When B2 CsBr is calculated with MS2, the cell volume is 80.70 Å³, the number of formula units Z is 1 and the volume per atom is 40.35 Å³.
When rhombohedral In$_4$BAs$_4$Sb (space group R3m) is calculated with PET-OMat-S (machine-learned potential), the cell volume (hexagonal axes, Z = 3) is 833.8 Å³.
When tetragonal Gd$_2$SiS (space group I4$_1$/amd) is calculated with r²SCAN, the cell volume (16 atoms) is 383.7 Å³.
We ran PET-OMat-S (machine-learned potential) on trigonal Y$_3$Si$_2$I (space group P$\bar{3}$m1) and found that its cell volume is 166.0 Å³ and its number of atoms in the cell is 6.